[r2SCAN+SOC] orthorhombic GaRhSc (Pnma, orthorhombic): unit-cell volume (12 atoms) = 203.2 Å³, volume per atom = 16.94 Å³
[N12] NiSi (C2/m): volume of the unit cell = 188.1 Å³, number of atoms in the cell = 16, volume per atom = 11.76 Å³